Calculations on the N–H complex (N_C–H_i) in 3C-carborundum with HSE06 yield a (+2/0) level relative to the valence band maximum of 1.20 eV and a (+2/0) level's depth below the conduction band minimum of 1.03 eV.
With r2SCAN, we obtain for Bi2Zr7 (P-62m) a plasma energy ħω_p of 1.85 eV, a Fermi velocity v_F (rms) of 2.18 ×10⁵ m/s, a product of electrical resistivity ρ and carrier mean free path λ of 34.9 ×10⁻¹⁶ Ω m², a lowest free-carrier plasma energy of 1.71 eV, a highest plasma frequency ω_p in any direction of 2.09 eV and a ρλ product along the best axis of 27.1 ×10⁻¹⁶ Ω m².
Calculations on C18H36N8O8S2 (P-1) with r2SCAN+rVV10 yield an E_above_hull of 99 meV atom⁻¹, a cohesive energy per atom of 4.45 eV per atom and a volumetric mass density of 1.51 g/cm³.
With AM05, we obtain for iron monoaluminide (R-3m) (remark: not the ground state; doubtful: it includes the strain energy of another functional's geometry) a formation energy of -0.14 eV per atom. In the lab, FeAl (B2, Pm-3m) shows a formation enthalpy of -50 kJ/mol.
With r2SCAN, we obtain for CuScY2 (P4mm) an abs(C_Q) for Cu of 1.22 MHz and a position of the highest-frequency peak in the copper NQR spectrum of 0.612 MHz.
Calculations on InTl2YCl6 (R3) with PET-OMat-S (machine-learned potential) yield a formation energy of -1.70 eV per atom.
With MACE-MPA-0+D3(BJ) (machine-learned potential), we obtain for H2InIBr4 (P1) a G_Hill of 4.92 GPa, a modulus of elasticity (Hill average) of 12.14 GPa, a maximum phonon frequency at Γ (simulation cell) of 1856 1/cm, a ΔH_mix relative to H2InI5 (P1) and H2InBr5 (P1) of 7.466 meV atom⁻¹ and a VRH Poisson's ratio of 0.233.
Calculations on AlGa2Sc2 (P4/mbm) with r2SCAN yield a plasma energy ħω_p of 3.83 eV, a Fermi velocity v_F (rms) of 4.60 ×10⁵ m/s, a product of electrical resistivity ρ and carrier mean free path λ of 16.3 ×10⁻¹⁶ Ω m², a lowest free-carrier plasma energy of 3.60 eV, a highest plasma frequency ω_p in any direction of 3.94 eV and a ρλ product along the best axis of 15.8 ×10⁻¹⁶ Ω m².